Computed values

The (001) face of BiSn₃Se₆ in P2₁/m, No. 11 (top layer SnSe, then SnSe₂) was studied in r²SCAN+rVV10, where its work function equals 4.83 eV.
A (101̄0)-oriented film of Ca₂YGa₆ (thickness ≈ 13 Å, indexed as {11-20} in the underlying hexagonal cell, Cd substituted for the outermost Ca) was studied in HSE12s+SOC, where its work function equals 4.59 eV.
The (100) face of EuPtGe₃ in I4mm, No. 107 (8.9 Å thick film) was studied in DFT (PBEsol), where its work function equals 4.19 eV.
The (101) surface of CaLaSn in I4/mmm (ending in Ca over La) was studied in DFT (r2SCAN), where its work function equals 2.69 eV.
The (0001) face of ScCo₃B₂ in P6/mmm, No. 191 (top layer a half layer of ScB₂, then 3 Co) was studied in DFT (r2SCAN), where its work function equals 3.61 eV.
The (11-20) surface of CaNiSi2 in P63/mmc (7.7 Å film) was studied in hybrid DFT (HSE06), where its work function equals 3.99 eV.
The (101̄7) face of SrTaN₂ in R3̄m, No. 166 was studied in DFT (r2SCAN), where its work function equals 2.58 eV.
The (010) surface of Sc6Se2S in P21/c (ending in Se over Sc) was studied in DFT (r2SCAN), where its work function equals 2.89 eV.